DFT results

* Ba2ZnSe3(101) slab (No. 62), outermost layer a half layer of Zn, subsurface 2 Se: r2SCAN+rVV10 surface energy 0.67 J/m2
* Ru2VSi(001) slab (No. 123): r2SCAN meta-GGA surface energy 2.28 J/m2
* BaVAsO6(11-20) slab (No. 149), t_film = 10.0 Å: WC (remark: doubtful: it includes the strain energy of another functional's geometry) surface energy 0.34 J/m2
* Ca2LaIr (Pnma), (021) surface: r2SCAN+rVV10 surface energy 0.76 J/m2
* PrVO4 (I41/amd), (100) surface: r2SCAN meta-GGA surface energy 0.58 J/m2
* Mg4Se3S (R3m), (11-23) surface: r2SCAN+rVV10 surface energy 0.81 J/m2
* RbAsCl6(110) slab (No. 216): r2SCAN+rVV10 surface energy 0.14 J/m2
* WMoNiP3(111) slab (No. 12), ISPIN = 1: r2SCAN meta-GGA surface energy 1.50 J/m2
* Cs3AsTe3 (C2/c), (110) surface: r2SCAN+rVV10 surface energy 0.23 J/m2
* Nb2CuAl3(111) slab (No. 212): r2SCAN meta-GGA surface energy 2.22 J/m2
* ordered InP0.25As0.75(11-20) slab (No. 166), t_film = 9.9 Å: DFT (PBEsol) surface energy 0.66 J/m2
* YPt3Cu6Au3(101) slab (No. 44): r2SCAN meta-GGA surface energy 1.42 J/m2
* wurtzite-derived Mg2SbN3(010) slab, outermost layer Mg2SbN3, subsurface Mg2SbN3: r2SCAN meta-GGA surface energy 1.53 J/m2
* HfTi6Mn8Al (Pm-3m), (110) surface: r2SCAN meta-GGA surface energy 1.71 J/m2
* Ta10Ga5GeC2(2-10) slab (No. 1): r2SCAN meta-GGA surface energy 1.88 J/m2
* Pd5Ni(10-10) slab (No. 155), t_film = 8.1 Å: HSE06 hybrid DFT (remark: doubtful: it includes the strain energy of another functional's geometry) surface energy 1.28 J/m2
* chlorotrifluorosilane(010) slab (No. 4): r2SCAN+rVV10 surface energy 0.11 J/m2
* LiCo(PO4)(OH) (No. 2), (010) face, ISPIN = 1: r2SCAN+U surface energy 1.07 J/m2
* SrNi2(PO4)2(010) slab (No. 2), outermost layer NiO, subsurface O, O, P and O: r2SCAN+U surface energy 0.85 J/m2
* MgZnSn2As4(121) slab (No. 82): r2SCAN+rVV10 surface energy 0.83 J/m2
* Li2NiSn(331) slab (No. 216), ISPIN = 1: r2SCAN meta-GGA surface energy 0.92 J/m2
* MgNi2P2 (I4/mmm), (100) surface, 9.6 Å film: HSE06 hybrid DFT (remark: doubtful: it includes the strain energy of another functional's geometry) surface energy 1.13 J/m2
* Be2SnSiAs4(112) slab (No. 82): r2SCAN meta-GGA (remark: may be polar) surface energy 1.02 J/m2
* Zr6CuAu2(010) slab (No. 69): DFT (PBEsol) surface energy 1.77 J/m2